DFT results

With r2SCAN, we obtain for VWMo2 (P4/mmm) a C$_{abs}$/V of a small sphere in water (400–700 nm) of 10 μm²/μm³ and a C$_{abs}$/V of a small sphere in water (700–1350 nm) of 4.0 μm²/μm³.